Calculated properties

We ran r2SCAN on NaCrHfTe4 (Cm, No. 8) and found that its magnetic moment per formula unit is 0.00 μB.